Simulation summary

formula; symmetry; system; functional; remark; result
Ag2LaO4; C2/c; -; DFT-r2SCAN; -; "root mean square displacement (RMSD) of Ag along the crystallographic a axis at 298 K 0.080 angstrom; rms displacement of Ag along the b axis at 298 K 0.068 angstrom; rms displacement of Ag along c at 298 K 0.080 angstrom; root mean square displacement (RMSD) of La along the crystallographic a axis at 298 K 0.077 angstrom; rms displacement of La along the b axis at 298 K 0.071 angstrom; rms displacement of La along c at 298 K 0.076 angstrom"
ordered Cd0.75Hg0.25S0.5Te0.5; P3m1; +1% uniaxial strain parallel to [0001]; DFT-HSE06; -; computed smallest valence-to-conduction band gap at the same k-point 0.181 eV
polar orthorhombic hafnia-type ZrO2 (210)–Ta (110) interface; -; -; r2SCAN+rVV10; -; interlayer distance at the interface 1.37 angstrom
Au2PdTa; P21/m; -; DFT-r2SCAN; -; net magnetization 0.00 Bohr magnetons per atom
sinoite (N2OSi2); -; O_N–O_N complex; DFT-HSE06; some electrons of O_N(-3) may be the host's own; binding energy of the complex for Fermi energy at the conduction band edge (> 0 is attractive) -1.02 eV
Ca10FSi6; I-42m; -; DFT-r2SCAN; -; "shear modulus 28.0 GPa; Young's modulus E 70.0 GPa; Poisson's ratio ν 0.25; density 2.29 g/cm3; bulk modulus 46.2 GPa; elastic anisotropy (universal index) 0.88"
BaCu2CrS4; I222; -; DFT-r2SCAN; -; separation of the two highest valence bands in the VBM spin channel 0.43 eV
Ge2Li4N6Sr3; C2/m; hole transport; HSE06 + SOC; -; "highest power factor normalised by the relaxation time at room temperature 13 ×10¹⁰ W/(m K² s); highest power factor normalised by the relaxation time at 600 K 27 ×10¹⁰ W/(m K² s); highest power factor normalised by the relaxation time at 900 K 39 ×10¹⁰ W/(m K² s)"
Cu2GaHoO7Sr2; Ima2; -; r2SCAN shifted to the HSE06 gap; -; "refractive index in the long-wavelength limit 2.10; ε_∞ 4.43; refractive index at a wavelength of 589 nm 2.23; long-wavelength Δn 0.314; birefringence at 589 nm 0.438; Abbe number V_d 10"
B19 IrMo; Pmma; temperature: 300 K; DFT-r2SCAN; -; "median heat-carrier MFP 36 nm; median group velocity v_g of the heat carriers 1.9 km/s; κ-weighted median phonon relaxation time 20 ps"
CuInY; P-62m; -; DFT-r2SCAN; -; "n(In 5p) per atom summed over filled states 2.5; centre of gravity of the occupied In 5p states with respect to the Fermi energy -2.45 eV"
La2O4; C2/m; -; TASK; -; computed offset of the lowest direct gap above the band gap from the TASK meta-GGA 0.17 eV
ordered In0.5GaAl0.5O3; R-3; at p = 5 GPa; HSEsol; -; computed smallest valence-to-conduction band gap at the same k-point 4.698 eV
Ba3CaS4; Pm-3m; -; DFT-HSE06; -; cell volume per atom 30.8 A^3/atom
Cl6H2Sb; C2/c; -; r2SCAN+rVV10; -; "n(Sb 5s) per atom summed over filled states 1.6; antimony 5s band centre (filled states only, valence band top at zero) -9.00 eV; n(Sb 5p) per atom summed over filled states 2.1; n(H 1s) per atom summed over filled states 0.4; hydrogen 1s band centre (filled states only, valence band top at zero) -5.78 eV; n(Cl 3p) per atom summed over filled states 5.3"
As4Rb2Zn5; Cmcm; -; DFT-r2SCAN; -; "m_e* (DOS) 0.25 m₀; N_C (300 K) 3.1e+18 cm⁻³; energy difference between the first and second conduction bands 0.47 eV; hole effective mass m_p* 0.49 m₀; density of states effective mass of holes 1.3 m₀; effective density of states for holes at room temperature 3.9e+19 cm⁻³"